Simulation summary

In₂Pd₄La in #139, (1 0 1) facet, top layer half a plane of La, then In; DFT (r2SCAN); direction-averaged surface stress (tensile positive) 1.3 N/m
Ti₂Se₃ in #148, (101̄0) facet, top layer Ti₂Se₃, then Ti₂Se₃; DFT (r2SCAN); direction-averaged surface stress (tensile positive) -0.5 N/m
C15 Cr₂Ti, (3 1 1) facet, top layer half a plane of Cr, then Ti; DFT (r2SCAN); direction-averaged surface stress (tensile positive) 2.5 N/m
SnFeRh₂ in #139, (1 1 2) facet, top layer SnFeRh2, then SnFeRh2; DFT (r2SCAN); direction-averaged surface stress (tensile positive) 3.1 N/m
Bi₄Ba₃Li₄ in #71, (1 0 0) facet, top layer Bi4Ba3Li4, then Bi4Ba3Li4; r2SCAN+rVV10; direction-averaged surface stress (tensile positive) 0.3 N/m
cobalt titanate in #148, (0001) facet, top layer Co, then 3 O; r2SCAN+U; direction-averaged surface stress (tensile positive) -1.9 N/m
AlRhRuZr in #216, (1 0 0) facet, top layer half a plane of RuRh, then ZrAl; DFT (r2SCAN); direction-averaged surface stress (tensile positive) 2.6 N/m
Al₁₂LaO₁₉ in #186, (101̄0) facet, top layer La (out of LaAl₆O₂), then O, half a plane of O, Al₆O₂ (out of LaAl₆O₂) and 2 O; DFT (r2SCAN); direction-averaged surface stress (tensile positive) 1.7 N/m
Y₃Si in #62, (0 0 1) facet, top layer Si, then Y; DFT (r2SCAN); direction-averaged surface stress (tensile positive) -0.7 N/m
rock-salt lutetium monoselenide, (1 1 0) facet, top layer LuSe, then LuSe; DFT (r2SCAN); direction-averaged surface stress (tensile positive) 1.6 N/m
Ag₄ScY₃ in #123, (1 1 0) facet, top layer Ag4ScY3, then Ag4ScY3; DFT (r2SCAN); direction-averaged surface stress (tensile positive) 1.0 N/m
rock-salt SrS in Fm-3m, (110) surface, ending in half a plane of SrS over SrS; r2SCAN+rVV10; direction-averaged surface stress (tensile positive) 0.4 N/m